First-principles data

According to r2SCAN, AuHfO3 [Pmmm, #47] has a volume of the unit cell (Z = 2) of 145.6 Å³.
According to PBE+D3(BJ), NbVO4 [P-6m2, #187] has a volume of the unit cell of 68.19 Å³, a number of atoms in the cell of 6 and a volume per atom of 11.36 Å³.
At the PET-OMAD-S (machine-learned potential) level, NbTa2Mo [F-43m, #216] shows a volume of the unit cell (Z = 4) of 270.8 Å³.
At the MACE-MPA-0 (machine-learned potential) level, PdCuAsO [P4/nmm, #129] shows a volume of the unit cell of 137.1 Å³ and a number of atoms in the cell of 8.
At the r2SCAN+rVV10 level, CdBiP [C2, #5] shows a volume of the unit cell (Z = 4) of 327.0 Å³ and a volume per atom of 27.25 Å³.
At the LDA level, chalcopyrite CuInTe2 shows a volume of the unit cell (16 atoms) of 454.4 Å³.
At the r2SCAN+rVV10 level, RbKNp2Cl8 [P-1, #2] shows a volume of the unit cell (12 atoms) of 353.9 Å³ and a volume per atom of 29.49 Å³.
According to r2SCAN+D3(BJ), MgHg4S4Se [R3m] has a volume of the unit cell (hexagonal axes, 30 atoms) of 769.2 Å³.
At the optB88-vdW level, Ta2WAl [P4/mmm, #123] shows a volume of the unit cell (Z = 1) of 67.91 Å³.
At the r2SCAN+rVV10 level, Na3Sn4S8 [C2/m, #12] shows a volume of the unit cell (30 atoms) of 667.8 Å³.
According to r2SCAN, rhombohedral ZnIn2S4 [R3m] has a volume of the unit cell (hexagonal axes, Z = 3) of 487.2 Å³.
At the r2SCAN level, Bi12TiO20 [I23] shows a volume of the unit cell (66 atoms) of 1067 Å³.
According to r2SCAN, CoNi5Rh4 [C2/m] has a volume of the unit cell of 242.4 Å³ and a number of formula units Z of 2.
At the HSE06+D3(BJ) level, 1T-VTe2 [P-3m1, #164] shows a volume of the unit cell of 71.52 Å³ and a number of atoms in the cell of 3.
At the PBEsol level, L12 Pt3Ge shows a volume of the unit cell of 59.99 Å³, a number of atoms in the cell of 4 and a volume per atom of 15.00 Å³.
According to r2SCAN, ZnTe6O13 [R-3, #148] has a volume of the unit cell (hexagonal axes, Z = 6) of 1724 Å³ and a volume per atom of 14.37 Å³.
According to PBEsol, TaNbC2 [P-6m2, #187] has a volume of the unit cell of 51.52 Å³, a number of atoms in the cell of 4 and a volume per atom of 12.88 Å³.
At the r2SCAN+rVV10 level, LiSn [Fd-3m] shows a volume of the unit cell of 364.6 Å³ and a number of atoms in the cell of 16.
At the PET-OMAD-S (machine-learned potential) level, Te2SeSO8 [Cm, #8] shows a volume of the unit cell of 364.7 Å³ and a number of formula units Z of 2.
According to r2SCAN+rVV10, Pt3IrS8 [R-3m, #166] has a volume of the unit cell (hexagonal axes, Z = 3) of 691.9 Å³ and a volume per atom of 19.22 Å³.
According to r2SCAN+U+rVV10, triclinic CuV2O6 has a volume of the unit cell of 96.39 Å³ and a number of atoms in the cell of 9.
At the r2SCAN level, Ti3NbSi2 [Cmmm, #65] shows a volume of the unit cell of 375.7 Å³ and a number of atoms in the cell of 24.
According to SOGGA11, BaGe2As2 [P42mc] has a volume of the unit cell (Z = 4) of 532.8 Å³.
At the PBEsol level, KSeO2F [P21/m, #11] shows a volume of the unit cell of 179.3 Å³ and a number of atoms in the cell of 10.
At the r2SCAN level, Na3LiGe2O6 [P21, #4] shows a volume of the unit cell of 312.2 Å³ and a number of formula units Z of 2.
At the PBEsol level, Pb2CdSnSe2S2 [Pm, #6] shows a volume of the unit cell (24 atoms) of 597.5 Å³.
According to PET-MAD-S 1.6 (machine-learned potential), Li2SrCaSb2 [P-3m1] has a volume of the unit cell of 157.7 Å³, a number of formula units Z of 1 and a volume per atom of 26.28 Å³.
At the MACE-MPA-0 (machine-learned potential) level, Yb6O6SeS2 [P-31m] (remark: doubtful: it relaxed to a cell whose proportions differ from the given one's by over 8%) shows a volume of the unit cell of 275.5 Å³ and a number of atoms in the cell of 15.
At the MACE-MPA-0 (machine-learned potential) level, Ta5P6 [P63/mcm, #193] shows a volume of the unit cell (Z = 2) of 356.7 Å³ and a volume per atom of 16.21 Å³.
According to TM, NbAlCo4 [F-43m] (remark: doubtful) has a volume of the unit cell of 287.3 Å³, a number of formula units Z of 4 and a volume per atom of 11.97 Å³.
According to r2SCAN, Ti4PdHg [P4/mmm, #123] has a volume of the unit cell (Z = 1) of 102.1 Å³.
According to HSE06, SnSi4C5 [Imm2] has a volume of the unit cell of 224.7 Å³, a number of formula units Z of 2 and a volume per atom of 11.24 Å³.